First-principles data

Ba-Mg-Pt-In compound BaMgPt2In [I-4m2] by r2SCAN → electronic density of states N(EF) with SO coupling 0.46 per eV per atom